We ran DFT-PBEsol on Hf4TiPt3 [Cmmm] and found that its conventional cell volume (Z = 2) is 286.5 Å³.
We ran DFT-r2SCAN on monoclinic Nb2Ni7 [#12] and found that its conventional cell volume (Z = 2) is 213.8 Å³.
When Li2PtGa [F-43m] is calculated with PET-OMAD-S (machine-learned potential), the conventional cell volume (16 atoms) is 214.7 Å³.
We ran DFT-r2SCAN on tetragonal TiFeGa [#107] (remark: doubtful) and found that its conventional cell volume is 83.72 Å³ and its number of formula units Z is 2.